Simulation summary

Formula  Space group  Theory  Remark  Barrier to splitting gaseous N2 in r2SCAN [eV]
tetragonal Y3Si2(001) surface  P4/mbm  r2SCAN  on the Y side of (001), with the saddle 2.40 eV below the gas  0.00